First-principles data

| Compound | Symmetry | Method | Result |
|---|---|---|---|
| monoclinic YBiO₃ | C2/c | r²SCAN | average Bader charge of Y 2.25 e; average Bader charge of Bi 1.81 e; average Bader charge of O -1.35 e |
| rhombohedral TlMg₂SbO₆ | R3 | HSE | calculated minimum direct energy gap 2.88 eV |